Q: What does PET-MAD-S 1.6 (machine-learned potential) give for In2Al3As5 [No. 5]?
A: The volume of the unit cell is 498.6 Å³ and the number of formula units Z is 2.

Q: What does MACE-MPA-0 (machine-learned potential) give for HfSn3O8 [P422]?
A: The volume of the unit cell is 137.1 Å³ and the number of formula units Z is 1.

Task: estimate the r2SCAN+rVV10 result for Na3Zn4InF12 [No. 6].
Answer: volume of the unit cell (Z = 1) 241.0 Å³

Q: What does r2SCANh give for CuCdO2Br [No. 63]?
A: The volume of the unit cell is 325.2 Å³ and the number of formula units Z is 4.

Task: estimate the PBEsol result for Cu2AgNi3O6 [No. 12] (remark: doubtful: it relaxed to a cell whose proportions differ from the given one's by over 8%).
Answer: volume of the unit cell 250.5 Å³ and number of formula units Z 2

Q: What does MACE-MPA-0 (machine-learned potential) give for PbFCl-type CeOCl [P4/nmm]?
A: The volume of the unit cell is 112.7 Å³ and the number of formula units Z is 2.

Q: What does revPBE give for B2 TaRu [Pm-3m]?
A: The volume of the unit cell is 32.36 Å³ and the number of atoms in the cell is 2.

Q: What does PET-OMat-S (machine-learned potential) give for strontium zinc tungstate [No. 225]?
A: The volume of the unit cell is 525.0 Å³ and the number of atoms in the cell is 40.